DFT results

Task: estimate the PBE result for Rb2VCl6 (space group #139).
Answer: max. atomic moment 0.90 μ_B, saturation magnetisation μ_0M_s 0.04 T, magnitude of the spin polarization at the Fermi level 100 % and ferromagnetic stabilization energy relative to the lowest competing magnetic order 1 meV per magnetic atom

Q: What does r2SCAN give for La2Mn3O9 (space group Cmmm)?
A: The max. atomic moment is 2.33 μ_B, the saturation magnetisation μ_0M_s is 0.00 T and the ferromagnetic stabilization energy relative to the lowest competing magnetic order is -67 meV per magnetic atom.

Q: What does r²SCAN+U give for NaMgFeF6 (space group #74)?
A: The max. atomic moment is 4.08 μ_B, the saturation magnetisation μ_0M_s is 0.00 T and the ferromagnetic stabilization energy relative to the lowest competing magnetic order is -39 meV per magnetic atom.

Task: estimate the r2SCAN result for GdRu6As4 (space group #187).
Answer: max. atomic moment 7.03 μ_B, saturation magnetisation μ_0M_s 0.48 T, magnitude of the spin polarization at the Fermi level 1 % and ferromagnetic stabilization energy relative to the lowest competing magnetic order 0.0 meV per magnetic atom